NbTiBiO6 (space group P1, triclinic); DFT-r2SCAN; heat capacity per unit mass at constant volume and 298 K: 0.389 J g⁻¹ K⁻¹
PtGeF6 (space group C2/m, monoclinic); r2SCAN+rVV10; ratio of bulk modulus to shear modulus: 2.27; speed of sound (longitudinal): 3.22 km/s; shear wave velocity: 1.70 km/s; average acoustic velocity: 1.90 km/s; Debye characteristic temperature: 242 K; minimal lattice thermal conductivity (k_min): 0.67 W/(m K)
TaOsTlO6 (space group Cm, monoclinic); DFT-r2SCAN; VB effective density of states at 300 K: 1.8e+20 cm^-3; VB1–VB2 splitting in the spin channel of the VBM: 0.08 eV; separation of the valence-band edges of the two spin channels: 0.05 eV
NbTaZrN (space group P4mm, tetragonal), 1 + 1 superlattice; DFT-PBEsol; E_form: -0.9 eV/atom
SnHgCs2Te4 (space group I-42m, tetragonal); DD-RSH-CAM with spin-orbit coupling; computed E_g: 1.6 eV
Li2BeGeS4 (space group I-4); r2SCAN shifted to the HSE06 gap; photon energy at which the direct absorption coefficient reaches 1 μm⁻¹: 4.28 eV; computed absorption onset energy minus bandgap: 0.39 eV; photon energy at which the direct absorption coefficient reaches 10 μm⁻¹: 4.35 eV; direct absorption coefficient at 589 nm: 0.00 per μm; maximum theoretical PV efficiency for a 0.5-micrometer-thick absorber (direct absorption only): 0.0 %
FeLiCsS2 (space group Cmme, orthorhombic), spins up-up-down; DFT-r2SCAN; maximum local spin moment: 3.244 Bohr magnetons; energy difference E − E(ferromagnetic start): 154.2 meV per Fe atom
TlSiTe2 (space group P-42_1c, tetragonal); r2SCAN+rVV10; cell volume per atom: 33 Å³/atom
CuBr2 (space group C2/m); DFT-HSE06; computed minimum vertical gap between the valence and conduction bands: 2.10 eV
hafnium monofluoride (space group Pm-3m, cubic); DFT-r2SCAN; cell volume per atom: 16 Å³/atom
PtRhRu2 (space group P4mm, tetragonal); DFT-r2SCAN; mean net atomic charge of Ru from Bader analysis: 0.15 e; mean net atomic charge of Rh from Bader analysis: -0.01 e; mean net atomic charge of Pt from Bader analysis: -0.29 e
CaAu2In (space group P63/mmc); DFT-r2SCAN; electric field gradient (EFG) V_zz at calcium nuclei: -0.91 ×10²¹ V/m²; η of the EFG at Ca: 0.00; size of the Ca NMR quadrupolar coupling C_Q: 0.899 MHz; frequency of the uppermost Ca NQR line: 0.193 MHz; electric field gradient (EFG) V_zz at indium nuclei: 17.9 ×10²¹ V/m²; η of the EFG at In: 0.00